## BiBO3 (space group Pna21)
DFT (r2SCAN) results
elastic constant C11: 62.6 GPa
elastic constant C12: 6.0 GPa
elastic constant C13: 26.8 GPa
elastic constant C22: 84.5 GPa
elastic constant C23: 21.2 GPa
elastic constant C33: 77.9 GPa

## F8 Sn2 Zr1 (space group No. 12)
r2SCAN+rVV10 results
remark: elastically unstable
elastic constant C46: 10.3 GPa

## Sr3NiZn3 (space group C2/m)
DFT (r2SCAN) results
elastic constant C44: 17.6 GPa
elastic constant C55: 13.3 GPa
elastic constant C66: 12.5 GPa
elastic constant C15: 0.4 GPa
elastic constant C25: 4.1 GPa
elastic constant C35: -2.9 GPa

## O8 Sc1 Se2 V1 (space group No. 14)
DFT (r2SCAN) results
elastic constant C46: 3.3 GPa

## Hf6 Mn1 Sn2 (space group No. 189)
DFT (r2SCAN) results
elastic constant C11: 197 GPa
elastic constant C12: 76.8 GPa
elastic constant C13: 100 GPa
elastic constant C33: 106 GPa
elastic constant C44: 85.1 GPa

## Hf1 Pt2 Si1 (space group No. 63)
DFT (r2SCAN) results
elastic constant C11: 330 GPa
elastic constant C12: 166 GPa
elastic constant C13: 170 GPa
elastic constant C22: 327 GPa
elastic constant C23: 130 GPa
elastic constant C33: 431 GPa

## Mn1 O24 P6 V5 (space group No. 1)
r2SCAN+U results
elastic constant C45: -0.7 GPa
elastic constant C46: -7.0 GPa
elastic constant C56: 6.7 GPa

## Eu1 Ga2 Te4 (space group No. 66)
r2SCAN+rVV10 results
elastic constant C11: 74.9 GPa
elastic constant C12: 17.3 GPa
elastic constant C13: 15.3 GPa
elastic constant C22: 54.8 GPa
elastic constant C23: 11.7 GPa
elastic constant C33: 56.2 GPa